DFT results

crystal	space group	case	method	remark	result
Cd3Lu4Ga	P4/mmm	-	r2SCAN meta-GGA	-	electronic DOS in a window of about ±0.2 eV centered on the Fermi energy 0.582 states/eV per atom
In2Ga2Se3Te3	P2/m	-	r2SCAN+D4	-	electronic DOS in a window of about ±0.2 eV centered on the Fermi energy 0.321 states/eV per atom
Pd5InP	P4/mmm	on the lattice of Ni5InP	r2SCAN meta-GGA	-	electronic DOS in a window of about ±0.2 eV centered on the Fermi energy 0.103 states/eV per atom
Co2Pb5	R-3m	-	HSE06 hybrid DFT	-	electronic DOS in a window of about ±0.2 eV centered on the Fermi energy 0.401 states/eV per atom
La2CoNiO6	R-3	+2.4% shear strain between [11-20] and [1-100]	DFT (PBEsol)	-	electronic DOS in a window of about ±0.2 eV centered on the Fermi energy 0.638 states/eV per atom; spin polarization near the Fermi level -55.68 %; maximum spin magnetic moment on a single atom 0.919 Bohr magnetons
UGe3	Pm-3m	-	DFT (PBEsol)	-	electronic DOS in a window of about ±0.2 eV centered on the Fermi energy 0.948 states/eV per atom; average vF 3.359 10⁵ m/s; shear modulus (VRH average) 77.46 GPa; E_Hill 193.1 GPa; elastic modulus C11 203.6 GPa; elastic modulus C12 88.27 GPa
NbZn4	R-3m	-	DFT (PBEsol)	-	electronic DOS in a window of about ±0.2 eV centered on the Fermi energy 0.469 states/eV per atom
Au2SnSb	R-3m	(11-20) face, 14.2 Å film	DFT-LDA	-	electronic DOS in a window of about ±0.2 eV centered on the Fermi energy 0.493 states/eV per atom
PdNiSn4	P4/mmm	at 2 GPa	DFT (PBEsol)	-	electronic DOS in a window of about ±0.2 eV centered on the Fermi energy 0.429 states/eV per atom
rocksalt TaC	Fm-3m	-1.2% biaxial strain in the (111) plane	rVV10	-	electronic DOS in a window of about ±0.2 eV centered on the Fermi energy 0.315 states/eV per atom; average vF 9.527 10⁵ m/s; total energy per atom referenced to zero strain 6.532 meV per atom; avg. in-plane stress (+ = tension) -7.566 GPa
Sc2Zr2CoNiZn2	I4mm	-	r2SCAN+SOC	doubtful: the average over energy may be far from the value at the Fermi level itself, and can even change the other way	electronic DOS in a window of about ±0.2 eV centered on the Fermi energy 0.746 states/eV per atom
Sr5Ga	P4/mmm	-	HISS	-	electronic DOS in a window of about ±0.2 eV centered on the Fermi energy 0.777 states/eV per atom
WRuAl2	I4/mmm	-	r2SCAN+rVV10	-	electronic DOS in a window of about ±0.2 eV centered on the Fermi energy 0.657 states/eV per atom; average vF 5.668 10⁵ m/s
PtIrGeSi	Pm	-	BLYP	-	electronic DOS in a window of about ±0.2 eV centered on the Fermi energy 0.178 states/eV per atom
SrNiP	P-6m2	-	LAK	-	electronic DOS in a window of about ±0.2 eV centered on the Fermi energy 0.614 states/eV per atom; average vF 4.340 10⁵ m/s
Co2Al2Si	P-3m1	-1% uniaxial strain along [0001]	HISS	-	electronic DOS in a window of about ±0.2 eV centered on the Fermi energy 0.392 states/eV per atom; total energy per atom referenced to zero strain 1.064 meV per atom; stress along the uniaxial loading direction (positive for tension) -2.762 GPa
SrPd2Al	Pmmn	(100) face, 8.6 Å film	v2-sregTM	-	electronic DOS in a window of about ±0.2 eV centered on the Fermi energy 0.428 states/eV per atom
Sc2Pd2Pb	P4/mbm	-3% biaxial strain in the (110) plane	r2SCAN meta-GGA	doubtful	electronic DOS in a window of about ±0.2 eV centered on the Fermi energy 0.399 states/eV per atom
Zr2PdSb3	P-4m2	-1.5% biaxial strain in the (001) plane	MS-B86bl	-	electronic DOS in a window of about ±0.2 eV centered on the Fermi energy 0.506 states/eV per atom; total energy per atom referenced to zero strain 5.066 meV per atom; avg. in-plane stress (+ = tension) -2.593 GPa
MgGa6Al	P4/mmm	at 10 GPa	HSEsol	doubtful: the k-mesh, or the interpolation on it, may be too coarse	electronic DOS in a window of about ±0.2 eV centered on the Fermi energy 0.281 states/eV per atom
MgScPtAu	F-43m	(110) face, 11.5 Å film	DFT (PBEsol)	-	electronic DOS in a window of about ±0.2 eV centered on the Fermi energy 0.609 states/eV per atom
RhPdNi2Si2	P4mm	-	r2SCAN meta-GGA	-	electronic DOS in a window of about ±0.2 eV centered on the Fermi energy 0.325 states/eV per atom
Mg2Pt3Si	R-3m	-	DFT (PBEsol)	-	electronic DOS in a window of about ±0.2 eV centered on the Fermi energy 0.259 states/eV per atom; shear modulus (VRH average) 74.20 GPa; E_Hill 194.0 GPa; elastic modulus C11 298.7 GPa; elastic modulus C12 105.3 GPa; elastic modulus C13 97.14 GPa
Sc2CrAuC	P4/mmm	at 4 GPa	HSE12s	-	electronic DOS in a window of about ±0.2 eV centered on the Fermi energy 0.364 states/eV per atom; spin polarization near the Fermi level -32.80 %